Simulation summary

Ga₃AlIn₂Se₆ in Cm, No. 8
functional: PET-OMAD-S+D3(BJ) (machine-learned potential)
unit cell volume: 580.3 Å³
number of formula units Z: 2
volume per atom: 24.18 Å³

ferroelectric LiNbO3 in R3c
functional: PET-OMat-S (machine-learned potential)
unit cell volume (hexagonal axes): 331.8 Å³
number of formula units Z: 6

hexagonal Ni₁₇Y₂
functional: DFT (r2SCAN)
unit cell volume (Z = 2): 465.5 Å³
volume per atom: 12.25 Å³

VBAsO in P4/nmm
functional: DFT (r2SCAN)
unit cell volume: 110.7 Å³
number of formula units Z: 2

SnAu₂Sc in P4/mmm, No. 123
functional: OFR2
unit cell volume (4 atoms): 76.75 Å³

Cu₂Sr₄O₄BrClI₂ in Amm2, No. 38
functional: SevenNet-0 (machine-learned potential)
unit cell volume (28 atoms): 637.1 Å³

Ti₃GeN₂ in P6₃/mmc, No. 194
functional: DFT-PBEsol
unit cell volume (12 atoms): 136.4 Å³

ZrO₂ in Pca2₁, No. 29
functional: PET-OMAD-S (machine-learned potential)
unit cell volume: 134.5 Å³
number of atoms in the cell: 12

Pt₂Mo₅W in P4̄m2, No. 115
functional: PET-OMat-S (machine-learned potential)
unit cell volume: 125.7 Å³
number of formula units Z: 1

V₂CSb in P6₃/mmc, No. 194
functional: hybrid DFT (HSE06)
unit cell volume: 106.4 Å³
number of formula units Z: 2

Hf₃GeO₈ in I4̄2m, No. 121
functional: DFT-PBEsol
unit cell volume (Z = 2): 257.5 Å³

FeLaCN in P4/nmm, No. 129
functional: DFT-PBEsol
unit cell volume (Z = 2): 95.59 Å³

CaH₂ in P4₂/mnm, No. 136
functional: DFT (r2SCAN)
unit cell volume (6 atoms): 94.35 Å³

RbC₄O₄N₃H₂ in P1̄, No. 2
functional: DFT (r2SCAN)
unit cell volume: 338.5 Å³
number of formula units Z: 2
volume per atom: 12.09 Å³

VHgF₆ in R3̄, No. 148
functional: DFT (r2SCAN)
unit cell volume (hexagonal axes): 335.5 Å³
number of formula units Z: 3

K4NaAgCl6 in Cmmm
functional: DFT-PBE
unit cell volume (24 atoms): 701.3 Å³

Cu₃CaO₄ in Pm3̄n, No. 223
functional: DFT (LDA)
unit cell volume (Z = 2): 162.2 Å³

In₄Te₃ in R3̄m, No. 166
functional: DFT-PBEsol
unit cell volume (hexagonal axes): 619.6 Å³
number of formula units Z: 3

Zn₃Pd₂Mg in C2/c, No. 15
functional: DFT (r2SCAN)
unit cell volume (24 atoms): 349.2 Å³
volume per atom: 14.55 Å³

Pd₂Ag₃LiH₄ in Amm2, No. 38
functional: PET-MAD-S 1.6 (machine-learned potential)
unit cell volume (20 atoms): 223.5 Å³
volume per atom: 11.17 Å³

Mn₂SrH₆ in I4₁md, No. 109
functional: DFT (r2SCAN)
unit cell volume: 364.3 Å³
number of atoms in the cell: 36

HgZnAu₄Cd₂Ba₂ in C222, No. 21
functional: DFT (r2SCAN)
unit cell volume: 504.6 Å³
number of formula units Z: 2

PbCd₅SSe₅ in R3, No. 146
functional: DFT (r2SCAN)
unit cell volume (hexagonal axes): 1071 Å³
number of atoms in the cell: 36

PbMg₃F₈ in Pm3̄m, No. 221
functional: DFT-PBE
unit cell volume (Z = 1): 148.0 Å³

SnCdHgS₄ in Imma, No. 74
functional: r2SCAN+rVV10
unit cell volume (28 atoms): 648.5 Å³
volume per atom: 23.16 Å³

SnIrCoZr in F4̄3m, No. 216
functional: DFT (r2SCAN)
unit cell volume (Z = 4): 266.6 Å³

Ni₂Ba₃O₆ in I4/mmm, No. 139
functional: MACE-MPA-0 (machine-learned potential)
unit cell volume: 350.7 Å³
number of atoms in the cell: 22

V₃RhS₆ in P1̄, No. 2
functional: DFT (r2SCAN)
unit cell volume (10 atoms): 167.0 Å³
volume per atom: 16.70 Å³

V₂InAgO₆ in P4/mmm, No. 123
functional: PET-OMat-S (machine-learned potential)
unit cell volume: 114.9 Å³
number of atoms in the cell: 10
volume per atom: 11.49 Å³

Co₃Mn in Pm3̄m, No. 221
functional: MACE-MPA-0 (machine-learned potential)
unit cell volume: 44.94 Å³
number of atoms in the cell: 4

CsKAu2F8 in Imm2
functional: PET-MAD-S 1.6 (machine-learned potential)
unit cell volume: 415.5 Å³
number of formula units Z: 2

K2Ni2USe4 in P-1
functional: DFT (r2SCAN)
unit cell volume (9 atoms): 221.3 Å³